With PBE, we obtain for CaCu$_2$ (P6/mmm, hexagonal) a unit cell volume (3 atoms) of 59.49 Å³.
Calculations on Bi$_4$In$_8$S$_3$Se (C222, orthorhombic) with PET-OMat-S (machine-learned potential) yield a unit cell volume of 889.5 Å³, a number of formula units Z of 2 and a volume per atom of 27.80 Å³.
Calculations on LaNiZn$_2$ (Cmcm, orthorhombic) with r²SCAN yield a unit cell volume of 294.1 Å³ and a number of atoms in the cell of 16.
Calculations on Pt3NiGe2Si2 (Pm) with PBE yield a unit cell volume of 123.0 Å³, a number of atoms in the cell of 8 and a volume per atom of 15.37 Å³.
Calculations on Ag$_2$Se$_2$Sr (P-3m1, trigonal) with PBEsol yield a unit cell volume of 118.8 Å³, a number of formula units Z of 1 and a volume per atom of 23.75 Å³.
Calculations on AsCo$_3$Mn$_3$P$_2$ (P-6, hexagonal) with PET-OMat-S (machine-learned potential) yield a unit cell volume of 106.6 Å³ and a number of formula units Z of 1.
With r²SCAN, we obtain for Y2Ti3MoO12 (P-1) a unit cell volume (Z = 2) of 414.4 Å³.
Calculations on laurionite-type HIOPb with HSE06 yield a unit cell volume (16 atoms) of 357.8 Å³ and a volume per atom of 22.37 Å³.
With r²SCAN, we obtain for In$_4$Ir$_4$Sc (R-3m, rhombohedral) a unit cell volume (hexagonal axes, Z = 6) of 980.6 Å³.
Calculations on CaNb$_6$Sn$_6$ (P6/mmm, hexagonal) with r²SCAN+rVV10 yield a unit cell volume of 279.2 Å³ and a number of atoms in the cell of 13.
Calculations on AlAs$_4$CdGaSi (P222$_1$, orthorhombic) with r²SCANh yield a unit cell volume (Z = 2) of 372.2 Å³.
Calculations on ZnHg2Se3 (Cm) with HSE06 yield a unit cell volume of 325.5 Å³ and a number of atoms in the cell of 12.
With PBEsol, we obtain for GaMg$_4$Sn (P4/mmm, tetragonal) a unit cell volume (6 atoms) of 143.6 Å³.
Calculations on WFeRu2 (P4/mmm) with r²SCAN yield a unit cell volume of 54.80 Å³ and a number of formula units Z of 1.
With r²SCAN, we obtain for CdPbSn$_2$Te$_4$ (P2/m, monoclinic) a unit cell volume of 255.1 Å³ and a number of atoms in the cell of 8.
With r²SCAN+rVV10, we obtain for AlInNa$_2$Te$_4$ (I-4, tetragonal) a unit cell volume of 559.8 Å³ and a number of formula units Z of 2.
Calculations on GaRh$_2$ (P-62m, hexagonal) with PBE yield a unit cell volume of 132.6 Å³ and a number of atoms in the cell of 9.
Calculations on BaGe2NbN5 (P63mc) with r²SCAN yield a unit cell volume of 489.6 Å³ and a number of formula units Z of 4.
Calculations on half-Heusler RhScTe with TPSSh yield a unit cell volume of 245.8 Å³, a number of formula units Z of 4 and a volume per atom of 20.48 Å³.
With r²SCAN, we obtain for Ca$_2$Ge$_3$Pt$_9$ (C2/c, monoclinic) a unit cell volume of 933.0 Å³ and a number of atoms in the cell of 56.
With r²SCAN, we obtain for Pt2Bi3 (P63/mmc) a unit cell volume (10 atoms) of 249.8 Å³ and a volume per atom of 24.98 Å³.
Calculations on InRb$_2$S$_4$Sc (P2/m, monoclinic) with r²SCAN yield a unit cell volume (8 atoms) of 199.7 Å³.
With SevenNet-l3i5 (machine-learned potential), we obtain for GaIn2AlN4 (gallium indium aluminum nitride) (P4/mmm) a unit cell volume (8 atoms) of 91.01 Å³.
With revPBE, we obtain for rocksalt AgF a unit cell volume of 134.6 Å³ and a number of atoms in the cell of 8.
Calculations on AlAs$_4$B$_3$ (Pmm2, orthorhombic) with r²SCAN+D3(BJ) yield a unit cell volume (8 atoms) of 161.5 Å³ and a volume per atom of 20.19 Å³.
With PBEsol, we obtain for NbSi$_4$Ti (Amm2, orthorhombic) a unit cell volume (Z = 2) of 171.2 Å³.
With r²SCAN+rVV10, we obtain for AgBr$_2$ (P-1, triclinic) a unit cell volume (Z = 4) of 325.8 Å³.
With PBEsol, we obtain for Sc4Au4Sn3Ge (P-43m) a unit cell volume of 258.1 Å³ and a number of atoms in the cell of 12.
Calculations on orthorhombic perovskite CaO$_3$V with r²SCAN+U+rVV10 yield a unit cell volume of 213.6 Å³, a number of atoms in the cell of 20 and a volume per atom of 10.68 Å³.
Calculations on IrPTi (Pnma, orthorhombic) with r²SCAN yield a unit cell volume of 166.1 Å³ and a number of atoms in the cell of 12.
With r²SCAN, we obtain for Na$_2$NiSSe (Cmc2$_1$, orthorhombic) a unit cell volume of 396.8 Å³ and a number of formula units Z of 4.
Calculations on Br$_4$Se (I-43m, cubic) with r²SCAN+D4 yield a unit cell volume of 1276 Å³ and a number of formula units Z of 8.